Calculated properties

Ca₂Co₂Ni₁₅ [R3̄m, #166]
functional: r²SCAN
cell volume (hexagonal axes, 57 atoms): 706.2 Å³

MgY2SnN4 [I-42m]
functional: HSE12s
cell volume (16 atoms): 255.2 Å³
volume per atom: 15.95 Å³

SnPtSSe₃ [Pm, #6]
functional: r²SCAN+D3(BJ)
unit cell volume (6 atoms): 137.1 Å³

thortveitite-type In₂Si₂O₇
functional: PET-OMat-S (machine-learned potential)
volume of the unit cell: 273.3 Å³
number of atoms in the cell: 22
volume per atom: 12.42 Å³

Ag₂NiO₂ [C2/m, #12]
functional: r²SCAN
unit cell volume: 119.4 Å³
number of formula units Z: 2

Ta2W2MoN5 [P3m1]
functional: r²SCAN
unit cell volume (10 atoms): 104.1 Å³

CsTl₂NbSe₄ [I4̄2m, #121]
functional: HSE
volume of the unit cell: 565.9 Å³
number of atoms in the cell: 16
volume per atom: 35.37 Å³

Ba₈Bi₄O₃ [I4/mmm, #139]
functional: r²SCAN+rVV10
unit cell volume (Z = 2): 1049 Å³

Ba2Ga3Bi2 [C2/m]
functional: r²SCAN+rVV10
cell volume V (Z = 2): 435.3 Å³
volume per atom: 31.09 Å³

Y₂Ge₃ [Immm, #71]
functional: r²SCAN
cell volume V: 218.5 Å³
number of atoms in the cell: 10

HfW2Si2C5 [R3m]
functional: r²SCAN
conventional cell volume (hexagonal axes): 373.7 Å³
number of atoms in the cell: 30

HfSnSSe₃ [P3m1, #156]
functional: SevenNet-l3i5+D3(BJ) (machine-learned potential)
cell volume V: 147.3 Å³
number of formula units Z: 1

V3CrFe2 [P4/mmm]
functional: r²SCAN
cell volume V (Z = 1): 76.80 Å³

Ba₃Rh₅In [R3̄m, #166]
functional: r²SCAN
unit cell volume (hexagonal axes, Z = 6): 1153 Å³

Hf₅Sn₂S₁₂ [C2/m, #12]
functional: GGA-PBE
unit cell volume: 1001 Å³
number of formula units Z: 2

CuAu₂NbTe₄ [P4̄2m, #111]
functional: r²SCAN
cell volume (Z = 1): 234.6 Å³
volume per atom: 29.33 Å³